DFT results

r2SCAN+U+rVV10 predicts that NiSnF4 (C2, #5) has an intralayer electron effective mass of 1.0 m_0, an electron density-of-states effective mass of 2.9 m_0, a conduction-band effective DOS at 300 K of 1.3e+20 cm^-3, an energy separation to the next conduction band of the same spin of 0.46 eV, an energy separation to the opposite-spin conduction band minimum of 0.05 eV and a hole effective mass m_p* of 1.6 m_0.
r2SCAN+rVV10 gives C4H16I4N2O2Pb (P21/c, #14) an intralayer electron effective mass of 0.25 m_0, an electron density-of-states effective mass of 1.4 m_0, a conduction-band effective DOS at 300 K of 4e+19 cm^-3, a spacing of the two lowest CBs of 0.00 eV, a hole effective mass m_p* of 0.49 m_0 and a hole eff. mass (in-plane) of 0.44 m_0.
r2SCAN+rVV10 predicts that C16H8Cl2N6NiO4 (P-1, #2) has an intralayer electron effective mass of 4.5 m_0, an electron density-of-states effective mass of 4.7 m_0, a conduction-band effective DOS at 300 K of 2.6e+20 cm^-3, an energy separation to the next conduction band of the same spin of 1.33 eV, an energy separation to the opposite-spin conduction band minimum of 0.00 eV and a hole effective mass m_p* of 12 m_0.